Computed values

[r2SCAN+U] Cs2KMn3F12 (No. 15): F 2p electron count per atom (filled states) = 5.7, fluorine 2p band centre (filled states only, valence band top at zero) = -3.70 eV
[r2SCAN meta-GGA] La2MgHfO6 (No. 14): O 2p electron count per atom (filled states) = 4.9, oxygen 2p band centre (filled states only, valence band top at zero) = -1.56 eV
[r2SCAN meta-GGA] Ca4MgIn5 (No. 123): In 5s electron count per atom (filled states) = 1.6, centroid of the occupied In 5s PDOS (E_F = 0) = -5.27 eV, In 5p electron count per atom (filled states) = 2.7, centroid of the occupied In 5p PDOS (E_F = 0) = -1.83 eV
[r2SCAN meta-GGA] ZrCoGe (No. 129): Zr 4d electron count per atom (filled states) = 3.1, centroid of the occupied Zr 4d PDOS (E_F = 0) = -2.18 eV, Co 3d electron count per atom (filled states) = 7.9, centroid of the occupied Co 3d PDOS (E_F = 0) = -1.78 eV, Ge 4s electron count per atom (filled states) = 1.3, centroid of the occupied Ge 4s PDOS (E_F = 0) = -9.32 eV
[r2SCAN+rVV10] PbLaAgTe3 (P21/m): Ag 4d electron count per atom (filled states) = 9.9, silver 4d band centre (filled states only, valence band top at zero) = -4.15 eV, Pb 6s electron count per atom (filled states) = 1.9, lead 6s band centre (filled states only, valence band top at zero) = -7.41 eV, Pb 6p electron count per atom (filled states) = 1.8, La 5d electron count per atom (filled states) = 1.9
[r2SCAN+rVV10] Cs3In2P3 (No. 11): Cs 5p electron count per atom (filled states) = 5.9, cesium 5p band centre (filled states only, valence band top at zero) = -9.18 eV, In 5s electron count per atom (filled states) = 1.0, indium 5s band centre (filled states only, valence band top at zero) = -5.70 eV, In 5p electron count per atom (filled states) = 1.8, P 3p electron count per atom (filled states) = 4.2
[r2SCAN meta-GGA] Ag3ScSb3Se8 (No. 166): Ag 4d electron count per atom (filled states) = 9.8, centroid of the occupied Ag 4d PDOS (E_F = 0) = -3.97 eV, Sc 3d electron count per atom (filled states) = 1.6, Sb 5s electron count per atom (filled states) = 1.9, centroid of the occupied Sb 5s PDOS (E_F = 0) = -8.78 eV, Sb 5p electron count per atom (filled states) = 2.4
[r2SCAN meta-GGA] V5As3 (No. 62): V 3d electron count per atom (filled states) = 4.0, centroid of the occupied V 3d PDOS (E_F = 0) = -2.00 eV, As 4s electron count per atom (filled states) = 1.6, centroid of the occupied As 4s PDOS (E_F = 0) = -12.27 eV, As 4p electron count per atom (filled states) = 3.9, centroid of the occupied As 4p PDOS (E_F = 0) = -4.45 eV
[r2SCAN meta-GGA] ErCo2B2 (No. 139): Er 5d electron count per atom (filled states) = 2.1, centroid of the occupied Er 5d PDOS (E_F = 0) = -3.46 eV, Co 3d electron count per atom (filled states) = 7.8, centroid of the occupied Co 3d PDOS (E_F = 0) = -2.41 eV, B 2p electron count per atom (filled states) = 2.6, centroid of the occupied B 2p PDOS (E_F = 0) = -3.59 eV
[r2SCAN meta-GGA] Ba3CeRu2O9 (No. 194): Ba 5p electron count per atom (filled states) = 5.9, barium 5p band centre (filled states only, valence band top at zero) = -12.60 eV, Ce 5d electron count per atom (filled states) = 1.6, cerium 5d band centre (filled states only, valence band top at zero) = -4.32 eV, Ce 4f electron count per atom (filled states) = 1.0, cerium 4f band centre (filled states only, valence band top at zero) = -2.78 eV
[r2SCAN+U] Rb2ZnCoF6 (No. 225): Rb 4p electron count per atom (filled states) = 6.0, rubidium 4p band centre (filled states only, valence band top at zero) = -8.42 eV, Zn 3d electron count per atom (filled states) = 10, zinc 3d band centre (filled states only, valence band top at zero) = -4.10 eV, Co 3d electron count per atom (filled states) = 7.1, cobalt 3d band centre (filled states only, valence band top at zero) = -2.11 eV
[r2SCAN meta-GGA] hexagonal gadolinium indate: In 5p electron count per atom (filled states) = 0.7, indium 5p band centre (filled states only, valence band top at zero) = -2.90 eV, O 2p electron count per atom (filled states) = 4.9, oxygen 2p band centre (filled states only, valence band top at zero) = -1.78 eV